crystal & space group & method & remark & bulk over shear modulus & longitudinal sound speed [km/s] & transverse sound speed [km/s] & mean sound speed [km/s] & Debye temperature [K] & minimum lattice thermal conductivity [W/(m K)] \\
\hline
YSnBi & No. 63 & r²SCAN+rVV10 & metallic, and in good metals electrons carry most of the heat & 1.79 & 3.63 & 2.05 & 2.28 & 224 & 0.47 \\
Mn$_{2}$ZrTe$_{4}$ & No. 12 & r²SCAN+rVV10 & - & 1.80 & 3.59 & 2.03 & 2.26 & 224 & 0.47 \\
Si$_{2}$As$_{2}$O$_{7}$ & No. 2 & r²SCAN+rVV10 & - & 1.57 & 3.23 & 1.90 & 2.10 & 258 & 0.66 \\
Mn(SO4)2 & C2/m & r²SCAN+U+rVV10 & - & 1.80 & 3.74 & 2.11 & 2.35 & 303 & 0.83 \\